Simulation summary

* Sc2InSe (R-3m, No. 166): PET-MAD-S 1.6 (machine-learned potential) Hill shear modulus 38.05 GPa, aggregate Young's modulus Y (VRH) 97.31 GPa, elastic tensor component C11 118.4 GPa, elastic tensor component C12 43.76 GPa, elastic tensor component C13 53.48 GPa, elastic tensor component C33 122.3 GPa
* SiSSe (Pmm2, No. 25): rev-vdW-DF2 (remark: doubtful: it relaxed to a cell whose proportions differ from the given one's by over 8%) Hill shear modulus 14.91 GPa, aggregate Young's modulus Y (VRH) 38.65 GPa, Poisson's ratio νH in the Hill approximation 0.296